Calculated properties

Rb<sub>2</sub>CuAuO<sub>4</sub> [No. 38] | DFT (r2SCAN) | electron mass parallel to the a-axis 0.96 m_0 | m<sub>e</sub>* along c 4.1 m_0 | m<sub>e</sub>* along b 6.1 m_0
MnCoP<sub>4</sub> [No. 18] | DFT (r2SCAN) | calculated density 5.15 g/cc | energy relative to competing phases 91 meV/atom | cohesive energy E<sub>c</sub> 4.02 eV atom⁻¹ | total density of states (TDOS) at E<sub>F</sub> 0.14 per eV per atom